DFT results

We ran r²SCAN+rVV10 on C12H12CoN2O6V2 in No. 2 and found that its cell volume (Z = 2) is 723.1 Å³.